monoclinic Na₁₂V₄O₁₇ [Pm]
functional: DFT (r2SCAN)
volume of the unit cell (Z = 1): 473.6 Å³
volume per atom: 14.35 Å³

rhombohedral ZnHg₃Se₄ [R3m]
functional: Stillinger-Weber (force field)
volume of the unit cell (hexagonal axes): 639.2 Å³
number of formula units Z: 3

trigonal Cd₂SnSSe₂ [P3m1]
functional: DFT (r2SCAN)
volume of the unit cell: 140.8 Å³
number of atoms in the cell: 6

cubic HgPtVLi [F-43m]
functional: HSE12+SOC
volume of the unit cell (16 atoms): 238.2 Å³

hexagonal In₂Pt₄YCa [P-6m2]
functional: BLYP
volume of the unit cell (8 atoms): 174.9 Å³

tetragonal Li₆GeWS₈ [P-42m]
functional: DFT (PBEsol)
volume of the unit cell (16 atoms): 426.0 Å³

rhombohedral Be₁₇Ti₂ [R-3m]
functional: DFT (r2SCAN)
volume of the unit cell (hexagonal axes): 499.3 Å³
number of formula units Z: 3

orthorhombic AlTi₂ [Cmcm]
functional: hybrid DFT (HSE06)
volume of the unit cell (12 atoms): 197.0 Å³
volume per atom: 16.42 Å³

tetragonal RhCo₂Fe₃Si₂ [P-4m2]
functional: DFT (r2SCAN)
volume of the unit cell: 91.92 Å³
number of atoms in the cell: 8
volume per atom: 11.49 Å³

Cd6SSe2Te3 [C2/m]
functional: PET-OMat-S (machine-learned potential)
volume of the unit cell: 618.3 Å³
number of formula units Z: 2

hexagonal Al₅AuGd₃ [P-62m]
functional: DFT (r2SCAN)
volume of the unit cell: 191.5 Å³
number of atoms in the cell: 9

orthorhombic SnSTe [Pmna]
functional: r2SCAN+rVV10
volume of the unit cell (12 atoms): 361.5 Å³

trigonal Bi₂CoO₆ [P-31m]
functional: DFT (PBEsol)
remark: doubtful
volume of the unit cell (9 atoms): 109.1 Å³

tetragonal Ga₂YLaO₆ [P4/mmm]
functional: DFT (r2SCAN)
volume of the unit cell: 112.9 Å³
number of atoms in the cell: 10
volume per atom: 11.29 Å³

orthorhombic WMo₃Se₈ [Imm2]
functional: GFN1-xTB (tight binding)
remark: doubtful: it relaxed to a cell whose proportions differ from the given one's by over 8%
volume of the unit cell (24 atoms): 473.6 Å³

monoclinic NiCo₂FeB₂ [Cm]
functional: DFT (PBEsol)
volume of the unit cell: 101.9 Å³
number of formula units Z: 2